Calculated properties

## W2Ti (P-3m1)
DFT-PBE results
atomic volume: 16.1 Å³/atom